Crystal, Space group, Functional, Remark, Bulk over shear modulus, Longitudinal sound speed [km/s], Transverse sound speed [km/s], Mean sound speed [km/s], Debye temperature [K], Minimum lattice thermal conductivity [W/(m K)]
HfFe2Si2, Pbcm, DFT-r2SCAN, "metallic, and in good metals electrons carry most of the heat", 1.65, 5.95, 3.45, 3.82, 482, 1.3
Sc5Au4Al, P4/mmm, DFT-r2SCAN, "metallic, and in good metals electrons carry most of the heat", 2.79, 4.22, 2.08, 2.33, 258, 0.65
ScMn2Pd5, I4/mmm, DFT-r2SCAN, "metallic, and in good metals electrons carry most of the heat", 2.33, 5.01, 2.62, 2.93, 351, 0.93
Mn6FeIr, P4/mmm, DFT-r2SCAN, "metallic, and in good metals electrons carry most of the heat", 1.47, 5.18, 3.09, 3.42, 426, 1.1
Y5Mg, P4/mmm, DFT-r2SCAN, "metallic, and in good metals electrons carry most of the heat", 1.55, 4.28, 2.52, 2.79, 263, 0.52
V3WTe7Se, R3m, r²SCAN+rVV10, "metallic, and in good metals electrons carry most of the heat", 1.62, 3.09, 1.79, 1.99, 202, 0.43
Nb2Mo2AlC3, P63/mmc, DFT-r2SCAN, "metallic, and in good metals electrons carry most of the heat", 1.85, 7.44, 4.17, 4.64, 596, 1.6
YbFe4P12, Im-3, DFT-r2SCAN, "metallic, and in good metals electrons carry most of the heat", 1.25, 7.74, 4.82, 5.31, 660, 1.7
In2Te2Se, Cc, r²SCAN+rVV10, -, 1.89, 2.71, 1.51, 1.68, 155, 0.30
BaAg6P2, P4/mmm, DFT-r2SCAN, "metallic, and in good metals electrons carry most of the heat", 2.64, 3.41, 1.71, 1.92, 209, 0.51